With r²SCAN, we obtain for an Yb3Pd2Ga9(011) slab (No. 71) (outermost layer a half-occupied layer of Ga, subsurface Ga and Pd) a tensile surface stress averaged over directions of 0.6 N/m.
Calculations on a Zr4AlC3(10-10) slab (No. 194) (outermost layer Al (out of Zr2AlC2), subsurface 2 Zr (out of Zr4C2), 2 C (out of Zr2AlC2), Zr2Al (out of Zr2AlC2), Zr2C2 (out of Zr4C2), Zr2C2 (out of Zr2AlC2) and Zr2AlC2) with r²SCAN yield a tensile surface stress averaged over directions of 1.0 N/m.
Calculations on a C12H12Br3N2Sb(001) slab (No. 2) (outermost layer Br, subsurface 2 H) with r2SCAN+rVV10 yield a tensile surface stress averaged over directions of 0.1 N/m.
With r²SCAN, we obtain for a Ni5Sb2(100) slab (No. 12) (outermost layer a half-occupied layer of Ni, subsurface NiSb, NiSb, 2 Ni and 2 Ni) a tensile surface stress averaged over directions of 2.1 N/m.
Calculations on a SmAu2In(110) slab (No. 225) (outermost layer SmAu2In, subsurface SmAu2In) with r²SCAN yield a tensile surface stress averaged over directions of 1.8 N/m.
Calculations on a Ba2CoAuN(100) slab (No. 123) (outermost layer a half-occupied layer of BaAu, subsurface BaCoN) with r²SCAN yield a tensile surface stress averaged over directions of 0.8 N/m.
With r²SCAN, we obtain for a Zr4NiP(101) slab (No. 124) (outermost layer 2 Zr, subsurface NiP) a tensile surface stress averaged over directions of 2.1 N/m.
Calculations on an orthorhombic Ag8SnSe6(110) slab (outermost layer Se, subsurface Ag, Ag and Ag) with r²SCAN yield a tensile surface stress averaged over directions of -0.3 N/m.
Calculations on a Co2Si3(001) slab (No. 116) (outermost layer a half-occupied layer of CoSi2, subsurface Co) with r²SCAN yield a tensile surface stress averaged over directions of 5.9 N/m.
Calculations on a BaBi2O5(021) slab (No. 63) (outermost layer O, subsurface Ba) with r²SCAN yield a tensile surface stress averaged over directions of 1.4 N/m.
Calculations on a TiTaC2(0001) slab (No. 166) (outermost layer a half-occupied layer of Ti, subsurface C) with r²SCAN yield a tensile surface stress averaged over directions of -1.1 N/m.